compound & method & remark & vibrational entropy at 300 K [k_B per atom] & zero-point energy [meV/atom] \\
\hline
amorphous Fe63B14Co13Ti10 & r2SCAN & a learned potential made the glass & 3.20 & 44.5 \\
melt-quenched amorphous Si$_{57}$N$_{17}$H$_{26}$ (2.243 g/cm3) & r2SCAN+rVV10 & a learned potential made the glass & 1.66 & 116 \\
melt-quenched amorphous 40.3ZnO·19.5Ga$_2$O$_3$·14.8In$_2$O$_3$·25.5ZrO$_2$ & r2SCAN+rVV10 & a learned potential made the glass & 2.57 & 63.8 \\
melt-quenched amorphous Si$_{0.64}$Mg$_{0.36}$O$_{0.461}$N$_{0.786}$ & r2SCAN+rVV10 & a learned potential made the glass & 1.53 & 98.5 \\
amorphous Hf95Al5 oxynitride with 50% N & r2SCAN+rVV10 & a learned potential made the glass & 2.48 & 68.6 \\
melt-quenched amorphous 40.8In$_2$O$_3$·32.4GeO$_2$·26.8MgO & r2SCAN+rVV10 & a learned potential made the glass & 2.48 & 66.9 \\
melt-quenched amorphous Ge$_{50}$Se$_{25}$S$_{25}$ & r2SCAN+rVV10 & a learned potential made the glass & 4.35 & 31.7 \\
melt-quenched amorphous Si$_{0.57}$Al$_{0.26}$Zr$_{0.11}$B$_{0.06}$O$_{0.826}$N$_{0.676}$ & r2SCAN+rVV10 & a learned potential made the glass & 1.52 & 102 \\
melt-quenched amorphous Si$_{0.55}$Y$_{0.36}$Ca$_{0.09}$O$_{0.643}$N$_{0.725}$ & r2SCAN+rVV10 & a learned potential made the glass & 1.90 & 88.0 \\
melt-quenched amorphous 31.6ZrO$_2$·30.5HfO$_2$·13La$_2$O$_3$·24.9TiO$_2$ & r2SCAN+rVV10 & a learned potential made the glass & 2.44 & 65.9 \\
amorphous Hf40Ta23Te37 oxide & r2SCAN+rVV10 & a learned potential made the glass & 2.60 & 66.8 \\
a-Co$_{73}$Zr$_7$B$_{20}$ & r2SCAN & a learned potential made the glass & 3.13 & 47.7 \\
melt-quenched amorphous Hf$_{0.61}$La$_{0.39}$O$_{0.921}$N$_{0.589}$ & r2SCAN+rVV10 & a learned potential made the glass & 2.84 & 59.8 \\
melt-quenched amorphous Ge$_5$As$_{36}$Se$_{59}$ & r2SCAN+rVV10 & a learned potential made the glass & 4.97 & 26.8 \\
amorphous Co75B20Ta5 & r2SCAN & a learned potential made the glass & 3.10 & 47.8 \\
melt-quenched amorphous As$_{40}$Te$_{20}$Se$_{40}$ & r2SCAN+rVV10 & a learned potential made the glass & 5.24 & 24.2 \\
melt-quenched amorphous Ge$_7$Sb$_{23}$Te$_{24}$Se$_{46}$ & r2SCAN+rVV10 & a learned potential made the glass & 5.51 & 21.6 \\
melt-quenched amorphous 39.1Al$_2$O$_3$·37.7HfO$_2$·17.4SiO$_2$·5.8Y$_2$O$_3$ & r2SCAN+rVV10 & a learned potential made the glass & 1.90 & 83.6 \\
amorphous C48N22Si16H14 at 2.307 g/cm³ & r2SCAN+rVV10 & a learned potential made the glass & 0.973 & 162 \\
melt-quenched amorphous In$_{20}$Ga$_{20}$O$_{60}$ & r2SCAN+rVV10 & a learned potential made the glass & 2.53 & 65.7 \\
amorphous P11Se89 & r2SCAN+rVV10 & a learned potential made the glass & 5.10 & 27.6 \\
amorphous Al46Ba38Hf16 oxide & r2SCAN+rVV10 & a learned potential made the glass & 2.62 & 69.6 \\
amorphous Si50B44P6 oxide & r2SCAN+rVV10 & a learned potential made the glass & 1.68 & 115 \\
amorphous As30Se45Te25 & r2SCAN+rVV10 & a learned potential made the glass & 5.38 & 23.3 \\
amorphous Si73Mg27 oxynitride with 73% N & r2SCAN+rVV10 & a learned potential made the glass & 1.44 & 102 \\
melt-quenched amorphous 45La$_2$O$_3$·35.1Bi$_2$O$_3$·19.8HfO$_2$ & r2SCAN+rVV10 & a learned potential made the glass & 3.32 & 49.7 \\
melt-quenched amorphous B$_{32}$C$_{63}$H$_5$ (2.732 g/cm3) & r2SCAN+rVV10 & a learned potential made the glass; the glass is under strong stress & 0.639 & 157 \\
amorphous Al56Si34Y10 oxide & r2SCAN+rVV10 & a learned potential made the glass & 1.71 & 93.4 \\
melt-quenched amorphous 37.9Bi$_2$O$_3$·62.1TeO$_2$ & r2SCAN+rVV10 & a learned potential made the glass & 3.32 & 54.3 \\
melt-quenched amorphous Ga$_{14}$Ge$_{27}$Si$_{13}$Te$_{46}$ & r2SCAN+rVV10 & a learned potential made the glass & 4.86 & 27.6 \\
amorphous Ta71Zr29 oxide & r2SCAN+rVV10 & a learned potential made the glass & 2.41 & 70.8 \\
a-Co$_{62}$Si$_{12}$B$_{26}$ & r2SCAN & a learned potential made the glass & 2.68 & 56.0 \\